With DFT-r2SCAN, we obtain for Cu3GaO3 in P-1 a net magnetic moment of 0.00 μB/atom.